Calculated properties

r²SCAN+rVV10 gives RbBe2F5 in P321 an energy of formation of -3.46 eV/atom.

r2SCAN predicts that LiPSn in P3m1, No. 156 has an energy of formation of -0.36 eV/atom.

PBEsol gives CaFH in F-43m, No. 216 (remark: doubtful: it includes the strain energy of another functional's geometry) an energy of formation of -2.27 eV/atom.

r2SCAN predicts that As2NbNi in Pnma, No. 62 has an energy of formation of -0.38 eV/atom.

r²SCAN+rVV10 predicts that CoLi2O4Rh in R-3m, No. 166 has an energy of formation of -1.59 eV/atom.

r²SCAN+rVV10 predicts that Cs2Cd3GeAs4 in C222 has an energy of formation of -0.40 eV/atom.

PBEsol predicts that HfPd2Si2 in I4/mmm has an energy of formation of -0.77 eV/atom.

r2SCAN predicts that CuNd2RbS4 in Cmcm, No. 63 has an energy of formation of -1.90 eV/atom.

r²SCAN+D3 gives LiCl·6H2O in Fmm2, No. 42 an energy of formation of -1.15 eV/atom.

r2SCAN predicts that F7YZr in Cmcm, No. 63 has an energy of formation of -4.18 eV/atom.

PBEsol predicts that AsB2Bi in P-4m2, No. 115 has an energy of formation of 0.48 eV/atom.

r2SCAN predicts that HgLa3N in Imma, No. 74 has an energy of formation of -0.94 eV/atom.